According to DFT-r2SCAN, tetragonal SrCu4As2 in #136 has a unit cell volume of 228.5 Å³ and a number of atoms in the cell of 14.
According to PET-OMAD-S (machine-learned potential), AuCd-type MoIr has a unit cell volume of 58.10 Å³ and a number of atoms in the cell of 4.